DFT results

| compound | space group | method | remark | result |
|---|---|---|---|---|
| LiUSiO5 | Cc | r2SCAN meta-GGA | - | conventional cell volume (Z = 4) 443.5 Å³; volume per atom 13.86 Å³ |
| Al3Ni | Pm-3m | SevenNet-0 (machine-learned potential) | - | conventional cell volume (Z = 1) 56.68 Å³; volume per atom 14.17 Å³ |
| KLiZnSe2 | I-4m2 | DFT (PBEsol) | - | conventional cell volume 226.0 Å³; number of atoms in the cell 10 |
| Ru2Si | Pnma | MACE-MPA-0 (machine-learned potential) | - | conventional cell volume 157.7 Å³; number of atoms in the cell 12 |
| SnPbSi | P-3m1 | MACE-MPA-0 (machine-learned potential) | - | conventional cell volume (6 atoms) 188.8 Å³ |
| SnSi2 | I-4m2 | DFT (PBEsol) | - | conventional cell volume (12 atoms) 293.0 Å³; volume per atom 24.42 Å³ |
| In2Au4AsBi | I4/mmm | HISS | doubtful: it relaxed to a cell whose proportions differ from the given one's by over 8% | conventional cell volume (16 atoms) 360.5 Å³ |
| CsPH2 | Imm2 | PET-MAD-S 1.6 (machine-learned potential) | - | conventional cell volume (8 atoms) 211.1 Å³; volume per atom 26.39 Å³ |
| AlGaP2 | P-4m2 | PBEsol+D3(BJ) | - | conventional cell volume 80.38 Å³; number of atoms in the cell 4 |
| CaCu9Cd2 | P4/mbm | r2SCAN meta-GGA | - | conventional cell volume 346.3 Å³; number of atoms in the cell 24; volume per atom 14.43 Å³ |
| CrMn2Ru3 | C2/c | r2SCAN meta-GGA | - | conventional cell volume 323.3 Å³; number of formula units Z 4 |
| Sc2ZnGe | Amm2 | r2SCAN meta-GGA | - | conventional cell volume 155.0 Å³; number of atoms in the cell 8; volume per atom 19.38 Å³ |
| TiSnTaS6 | P3m1 | PBE+D3(BJ) | - | conventional cell volume 177.2 Å³; number of atoms in the cell 9 |
| NaCa2AlS4 | I-42m | HSE06 hybrid DFT | doubtful: it relaxed to a cell whose proportions differ from the given one's by over 8% | conventional cell volume (Z = 2) 428.0 Å³ |
| Y4Pt2Ga5 | P2/m | r2SCAN meta-GGA | - | conventional cell volume 234.4 Å³; number of formula units Z 1 |
| VSbP | P1 | r2SCAN+rVV10 | - | conventional cell volume (Z = 26) 1485 Å³ |
| Ti2VCN2 | P3m1 | PET-OMat-S (machine-learned potential) | - | conventional cell volume (Z = 1) 56.91 Å³ |
| BaMgYWO6 | Cm | HSE06 hybrid DFT | - | conventional cell volume (Z = 2) 264.7 Å³ |
| TiZrB2 | Amm2 | r2SCAN meta-GGA | - | conventional cell volume 97.11 Å³; number of atoms in the cell 8 |
| La4Pt3 | I-43d | DFT (PBE) | - | conventional cell volume (Z = 4) 773.9 Å³ |
| TiF2Br2 | Cmmm | optB88-vdW | - | conventional cell volume (Z = 2) 243.6 Å³ |
| Hf3RuN | Cmcm | r2SCAN meta-GGA | - | conventional cell volume (Z = 4) 323.6 Å³ |
| Li3VO4 | Pmn21 | r2SCAN+rVV10 | - | conventional cell volume (Z = 2) 165.4 Å³ |
| Ta5Ge2Si | I4/mcm | r2SCAN meta-GGA | - | conventional cell volume 518.1 Å³; number of formula units Z 4 |